Crystal & Space group & Theory & Finite-temperature volume V at 300 K (DFT-PBEsol, vibrations included) [Å^3/atom] \\
\hline
Ta2Co6B & Fm-3m & PBEsol, at 300 K with vibrations & 11.03 \\